silver bismuth selenide (Ag₃BiSe₄) in P2₁/c by r2SCAN+rVV10 => cell volume V (32 atoms) 770.2 Å³